First-principles data

Crystal, Space group, Theory, Incompressibility [GPa]
Ca2Pd2Al, C2/c, r²SCAN, 67